Calculated properties

N3RuSr3 [Cmcm, orthorhombic]; r2SCAN; elastic constant C44 40.7 GPa; elastic constant C55 34.1 GPa; elastic constant C66 37.1 GPa